Calculated properties

BAl6P6As in No. 160 by PET-MAD-S 1.6 (machine-learned potential) (remark: without LO-TO splitting) → ω_max(Γ) 700 1/cm
Ga5P4Bi in No. 160 by DFT-PBEsol (remark: without LO-TO splitting) → ω_max(Γ) 361 1/cm
TiTa4 in No. 166 by HISS (remark: without LO-TO splitting) → ω_max(Γ) 185 1/cm
ErCr2Ga2 in No. 139 by MACE-MPA-0 (machine-learned potential) (remark: without LO-TO splitting) → ω_max(Γ) 230 1/cm
NaAlTe2 in No. 5 by DFT-PBEsol (remark: without LO-TO splitting) → ω_max(Γ) 357 1/cm
Y2Ir2In in No. 71, (100) in-plane biaxial strain of -1.5% by DFT-PBEsol (remark: without LO-TO splitting) → ω_max(Γ) 197 1/cm
LaRu2Ge2 in No. 139 by hybrid DFT (HSE06) (remark: without LO-TO splitting) → ω_max(Γ) 296 1/cm
CuSiAsTe in No. 160 by hybrid DFT (HSE06) (remark: without LO-TO splitting) → ω_max(Γ) 387 1/cm
AgPd7Al8 in No. 8 by PET-OMat-S (machine-learned potential) (remark: without LO-TO splitting) → ω_max(Γ) 342 1/cm
FrLuS2 in P63/mmc by r2SCAN+D3(BJ) (remark: without LO-TO splitting) → ω_max(Γ) 290 1/cm
Sr2CuZn in No. 160, under uniaxial strain of +1.2% in the [11-20] direction by DFT (r2SCAN) (remark: without LO-TO splitting) → ω_max(Γ) 168 1/cm
HfZr2SiC4 in No. 156 by DFT-PBEsol (remark: without LO-TO splitting) → ω_max(Γ) 750 1/cm